Computed values

r2SCAN+rVV10 predicts that Cd4MnSe5 (I-4) has a highest spin moment in any atom-centred sphere of 4.29 μB. DFT (r2SCAN) predicts that the (10-11) face of Y2Fe17C3 (R-3m) (half a plane of Fe termination above Fe and Fe4C) has a WF of 4.2 eV. DFT (r2SCAN) gives the (100) face of PtNi2Cu5 (I4/mmm) (7.2 Å thick film) a WF of 4.9 eV. DFT (r2SCAN) gives FrGd2F7 (Cmmm) a volume of 19 Å3/atom. r2SCAN+rVV10 gives cubic K3Bi (Fm-3m) a shear modulus of elasticity of 8.1 GPa, a tensile modulus of 20.4 GPa, a Poisson's ratio σ of 0.26, a D_calc of 3.49 g/cm3, an incompressibility K of 14.3 GPa and a universal anisotropy index A^U of 4.4. In experiments on K3Bi (hexagonal, P63/mmc), the density is 2.98 g/cm³ (calculated density). DFT (r2SCAN) predicts that LaAlSn (I41md) has a density of states at the Fermi level with spin-orbit coupling of 0.14 per eV per atom. r2SCANh predicts that chekhovichite (Bi2Te2O5(TeO3)2) has a calculated direct band gap of 4.14 eV, a calculated E_gap with SO coupling of 3.75 eV, a D_calc of 6.94 g/cm3 and an energy relative to the most stable decomposition products of -14 meV per atom. In experiments on Bi2Te2O5(TeO3)2 (chekhovichite, P21), the density is 6.88 g/cm³ (measured specific gravity). r2SCAN+SOC gives Y2CrAuC (P4/mmm) a MCA constant of -10.1 MJ/m³, an anisotropy energy E_ani of -6.1 meV per magnetic atom and a spin part of the magnetisation of 0.31 T. DFT (r2SCAN) predicts that Fe6H (P-4m2) has a D_calc of 7.67 g/cm3, an energy relative to the most stable decomposition products of 18 meV per atom, an E_coh of 4.31 eV atom⁻¹ and a DOS at EF of 0.51 per eV per atom. BEEF-vdW gives the (101) face of Fe4CoAl (P4/mmm) (10.7 Å thick film) a net spin moment of 1.9 μ_B/atom. DFT (r2SCAN) predicts that Ti5Bi (Cmmm) has a principal component of the electric field gradient at the bismuth site of 18.6 ×10²¹ V/m², a (Vxx − Vyy)/Vzz at the Bi site of 0.02, a modulus of the bismuth nuclear quadrupole coupling e²Qq/h of 190 MHz and a highest nuclear quadrupole resonance frequency of bismuth of 31.6 MHz. r2SCAN+rVV10 gives a self-trapped electron in WMoTe2Se2 (P-6m2) (remark: no self-trapped carrier was found) a polaron stabilization energy of 0.00 eV. DFT (r2SCAN) predicts that a single gold impurity atom in cubic titanium carbide (remark: it replaces C; with a chemical potential of -0.93 eV for the replaced atom) has a heat of solution with respect to the pure elemental solute of 3.77 eV. DFT (r2SCAN) gives URh2Ge2 (I4/mmm) a calculated bandgap of 0.0 eV. Experiment gives URh2Ge2 (phase not stated) a band gap of 0 eV (a metal, no gap). DFT (r2SCAN) gives the (001) surface of CaSn2O5 (P-1) (ending in half a plane of Sn over O) a calculated Eg,surf of 1.28 eV. DFT (r2SCAN) gives VCo6Ga (P4/mmm) a shear modulus of elasticity of 83.8 GPa, a tensile modulus of 211 GPa, a Poisson's ratio σ of 0.26, a D_calc of 8.72 g/cm3, an incompressibility K of 144 GPa and a universal anisotropy index A^U of 2.3. DFT (r2SCAN) gives Ba2Pd4CuSb3 (P-4m2) a density of states at the Fermi level of 0.48 per eV per atom. DFT (r2SCAN) predicts that TaMo7 (Cmmm) has a density of states within about 0.2 eV of the Fermi energy of 0.534 states/eV per atom. DFT (r2SCAN) gives NaNbS2 (P63/mmc) (at 600 K) a κ-weighted median phonon group velocity for transport along the most conductive direction of 2.8 km/s and a median phonon lifetime (heat-carrying modes, κ_max direction) of 4.9 ps. r2SCAN+rVV10 gives silicon ditelluride (I-42d) a VB1–VB2 splitting of 0.40 eV. DFT (r2SCAN) predicts that Ba3SrF8 (I4/mmm) has a one-dimensional r.m.s. amplitude of vibration of barium atoms at 0 K of 0.037 Å, a one-dimensional r.m.s. amplitude of vibration of strontium atoms at 0 K of 0.041 Å and a one-dimensional r.m.s. amplitude of vibration of fluorine atoms at 0 K of 0.066 Å. r2SCAN+rVV10 predicts that F-43m LiAlSi(100) on C2/m Ga2O3(100) has a W_sep of 1.00 J m⁻², a shortest nearest-neighbour distance across the interface of 1.82 Å and an interface dipole of -0.181 eV. r2SCAN with HSE06 band edges gives La vacancy in La4Si2O7S3 (I41/amd) (site 16h at 0 0.01 0.34, in the growth that favours it most) an energy of defect formation with the Fermi level at the gap centre of 0.28 eV. HSE06+SOC gives electrons in Ba4Te3Se (Cmmm) a S (600 K, doping 1e+18 cm⁻³) of -578 μV/K, a S (600 K, doping 1e+19 cm⁻³) of -380 μV/K, a S (600 K, doping 1e+20 cm⁻³) of -192 μV/K and a S (600 K, doping 1e+21 cm⁻³) of -60 μV/K.